formula & symmetry & case & theory & electronic heat capacity coefficient γ [mJ/(mol K²)] \\
\hline
Ti$_6$PtIn & Pm-3, #200 & - & PBEsol+DMFT & 29.064 \\
BaMoN$_2$ & P4/nmm, #129 & - & PBEsol+DMFT & 14.056 \\
Au$_5$NiSb & P4/mmm, #123 & lattice parameters set to Au$_5$NiAs values & PBEsol+DMFT & 13.986 \\
Hf$_2$TaNb$_3$N$_6$ & R32, #155 & - & PBEsol+DMFT & 8.45 \\
ScTiV$_2$P$_2$ & I4mm, #107 & lattice parameters set to ScZrV$_2$P$_2$ values & PBEsol+DMFT & 7.104 \\
Co$_2$Au$_2$CuSb & P-6m2, #187 & - & PBEsol+DMFT & 34.248 \\
Mg$_2$NiAl & P6$_3$/mmc, #194 & -1.5% uniaxial deformation along [1-100] & PBEsol+DMFT & 3.224 \\
RhCo6Pt & P4/mmm & -3% biaxial strain in the (100) plane & PBEsol+DMFT & 96.40 \\